With GGA-PBEsol, we obtain for Cd₂CuC₁₀N₄O₈H₁₄Cl₄ (P1̄, triclinic) an elastic Debye temperature of 262.5 K.

With vdW-DF-C09, we obtain for NaAuF₆ (R3̄, rhombohedral) an elastic Debye temperature of 246.7 K.